r²SCAN+rVV10 predicts that HgCdSe₂ [Cm, no. 8] has a second-order elastic constant C44 of 11.7 GPa, a second-order elastic constant C55 of 16.3 GPa, a second-order elastic constant C66 of 11.1 GPa, a second-order elastic constant C15 of 6.3 GPa, a second-order elastic constant C25 of -3.0 GPa and a second-order elastic constant C35 of -0.9 GPa.
r2SCAN gives TaW [P21/m] an electron-phonon coupling parameter λ_ep of 0.43, a share of the total EPC constant due to the three lowest-frequency phonon branches of 39 %, a superconducting transition temperature of 0.45 K, a superconducting Tc from anisotropic theory of 0.53 K, a McMillan T_c of 0.54 K and a T_c^AD of 0.55 K.
r2SCAN gives ZrMn₂Ga₅ [I4/mmm, no. 139] (remark: metallic, and in good metals electrons carry most of the heat) a ratio of bulk modulus to shear modulus of 1.40, a longitudinal speed of sound of 5.08 km s⁻¹, a transverse acoustic velocity of 3.07 km s⁻¹, a mean sound speed of 3.40 km s⁻¹, a T_Debye of 406 K and a minimal lattice thermal conductivity (k_min) of 1.0 W/m·K.
r2SCAN gives NaBaNdSi₃O₉ [P2₁2₁2₁, no. 19] a V/N of 14 Å^3/atom.
DD-RSH-CAM predicts that antisite Hg on the Cd sublattice (Hg_{Cd}) in Hg₂CdZnS₄ [I4̄2m, no. 121] (remark: further charges may be stable) has a (0/2+) charge transition level above the VBM of 0.22 eV and a (0/2+) charge transition level below the CBM of 1.51 eV.
r2SCAN predicts that In₃Al₂As₅ [R3m, no. 160] (at p = 4 GPa) (remark: without LO-TO splitting) has a top zone-centre optical mode of 389 cm^-1.
r2SCAN gives Sc₂CuGe [P2₁/m, no. 11] a plasma frequency ω_p of 2.57 eV, a √⟨v_F²⟩ of 2.76 ×10⁵ m/s, a ρ_0 × λ of 22.2 ×10⁻¹⁶ Ω m², a minimum plasma frequency of 2.20 eV, a maximum plasma energy ħω_p of 2.87 eV and a figure of merit ρλ along the optimal transport axis of 19.4 ×10⁻¹⁶ Ω m².
r²SCAN with HSE06 band edges gives F replacing O (F_{O}) in niobium pentoxide [P1, no. 1] (Wyckoff position 1a (0.86, 0.31, 0.41)) (remark: further charges may be stable) a FWHM at room temperature of the luminescence from hole capture by a centre of charge 0 of 0.63 eV.